Computed values

MACE-MPA-0 (machine-learned potential) gives CoAu5In2 in Pmm2 a bulk modulus of 108 GPa.
r2SCAN predicts that tetragonal YSi2 has a formation energy of -0.6 eV/atom.